Calculated properties

tetragonal RbMnP (space group No. 129) by r2SCAN+rVV10 -> c_V(298 K) 0.410 J g⁻¹ K⁻¹
monoclinic InMoO4 (space group No. 15) by r2SCAN+U -> c_V(298 K) 0.413 J g⁻¹ K⁻¹
monoclinic AgCuFeF6 (space group No. 15) by r2SCAN+U -> c_V(298 K) 0.568 J g⁻¹ K⁻¹
rhombohedral Pb8Zn(BO3)6 (space group No. 148) by r2SCAN meta-GGA -> c_V(298 K) 0.281 J g⁻¹ K⁻¹
triclinic CaSi2B2O8 (space group No. 2) by r2SCAN meta-GGA -> c_V(298 K) 0.741 J g⁻¹ K⁻¹
monoclinic Sr2Cu(BO3)2 (space group No. 12) by r2SCAN meta-GGA -> c_V(298 K) 0.527 J g⁻¹ K⁻¹
tetragonal La2NTeF (space group No. 119) by r2SCAN meta-GGA -> c_V(298 K) 0.255 J g⁻¹ K⁻¹
diopside (CaMgSi2O6) by r2SCAN meta-GGA -> c_V(298 K) 0.760 J g⁻¹ K⁻¹
cubic Si3As4 (space group No. 215) by r2SCAN meta-GGA -> c_V(298 K) 0.401 J g⁻¹ K⁻¹
hexagonal RbScO2 (space group No. 194) by r2SCAN meta-GGA -> c_V(298 K) 0.514 J g⁻¹ K⁻¹
Bi4Te3Se3 (space group R3m) by r2SCAN+rVV10 -> c_V(298 K) 0.168 J g⁻¹ K⁻¹
ZnMoO4 (space group P2/c) by r2SCAN meta-GGA -> c_V(298 K) 0.496 J g⁻¹ K⁻¹